Simulation summary

| compound | symmetry | case | method | remark | result |
|---|---|---|---|---|---|
| MgMnPd | P4/nmm | - | r2SCAN | - | mass per unit volume 6.47 g/cc; cohesive energy per atom 3.46 eV per atom; density of states at the Fermi level 0.43 per eV per atom |
| MgIn₂GeN₄ | I4̄2m | valence-band holes | r2SCAN with spin–orbit coupling | The undoped crystal's own electrons and holes change the coefficient by 10 μV/K or more up to 10¹⁸ per cm³ at 900 K, and the second set's often at heavier doping and lower temperature too. Those values hang on the gap, and on giving electrons and holes the same relaxation time. r2SCAN usually makes a gap too narrow. HSE06 gives these bands a gap of 1.94 eV | Seebeck coefficient α for a doping density of 1e+18/cm³ at 900 K 796 μV/K; Seebeck coefficient α for a doping density of 1e+19/cm³ at 900 K 610 μV/K; Seebeck coefficient α for a doping density of 1e+20/cm³ at 900 K 413 μV/K; Seebeck coefficient α for a doping density of 1e+21/cm³ at 900 K 229 μV/K |
| Sc₄CuAu₂Zn | R3̄m | - | r2SCAN | - | color coordinate L* 65; color coordinate a* 8; CIELAB b* -1; C* (CIELAB color) 8 |
| Zr10Ga6N | P-31m | - | r2SCAN | - | superconducting gap Δ 1.1 meV; relative width of the superconducting gap distribution 41 %; λL 110 nm; SC coherence length (ξ) 23 nm; γ (with electron-phonon mass enhancement) 68 mJ/(K² mol of formula units); spin-summed density of states at the Fermi energy 0.90 per eV per atom |
| P4̄3m Cu₃TaSe₄(110) on P4̄m2 AlGaAs₂(112) [zincblende (110)] | - | - | r2SCAN+rVV10 with HSE06 band edges | - | ΔEv (Cu₃TaSe₄ relative to AlGaAs₂) -0.321 eV; ΔEc (Cu₃TaSe₄ relative to AlGaAs₂) 0.323 eV |
| rutile IrO₂ | - | temperature: 600 K | r2SCAN | metallic, and in good metals electrons carry most of the heat; by r2SCAN, their part is 85 W/(m K) at 300 K; the lattice part leaves out scattering by electrons, so may be too high | κ_lat 69 W/(m K); kL (no isotope scattering) 70 W/(m K); κL at 100 nm grain size 37 W/(m K); lattice heat diffusivity 20 mm²/s; CV per unit volume 3.50 MJ/(m³ K); heat-capacity-weighted phonon–phonon linewidth in per cent of frequency 0.71 |
| Li₂Tl₂HgCdS₄ | P4̄m2 | - | r2SCAN | - | calculated electronic band gap 1.75 eV |
| ScPd | Pm-3m | (110) surface | r2SCAN | - | surface energy 1.28 J m-2 |
| IrS₂ | Pnma | arsenic replacing sulfur (As_S), direct coordinates 0.26 0.25 0.68, Wyckoff symbol 4c | r2SCAN with HSE06 band edges | - | transition level ε(0/-) measured from the VBM 0.05 eV; transition level ε(0/-) measured down from the CBM 1.08 eV |
| CeSnOS₂ | P4/nmm | - | r2SCAN | the magnetic order is undecided | magnetic moment 0.12 μ_B/atom |
| SrCa3Sn2 | Pmc21 | - | r2SCAN | - | αe 0.482; electron polaron binding energy 8.9 meV; electron-polaron mass m_pol 0.26 m_0; hole–LO-phonon Fröhlich coupling αh 0.698; E_bind of the hole polaron 13 meV; m* (hole polaron) 0.49 m_0 |
| Y2Cu5Be2Al3 | C2/m | - | r2SCAN | - | bulk elastic modulus 112 GPa |
| La₄NiFe₃O₁₂ | P1̄ | - | r2SCAN+U | - | bulk elastic modulus 167 GPa |
| Ag₈Se | I4/mmm | - | r2SCAN | - | density of states at the Fermi energy 0.22 per eV per atom |
| Ge6SiC | Cm | (010) surface, 3.8 Å film | optB88-vdW | - | surface ionisation energy 4.70 eV |
| Mg2Ag3Al | Cmcm | - | r2SCAN | - | bare conduction-electron plasma energy Ep 7.12 eV; minimum unscreened plasma energy over polarizations 6.71 eV; lowest plasmon energy 10.80 eV; plasmonic figure of merit −ε′/ε″ at 633 nm 0.19; solar-weighted absorptance of an optically thick sample 27 %; luminous transmittance of a 10 nm thick film 17 % |